Simulation summary

the RPA on a reaction (on r2SCAN's orbitals) run on Ca2RuH6 (#225), reaction: release_Ru finished: energy to give off solid Ru by the RPA = 1.8 eV per Ru atom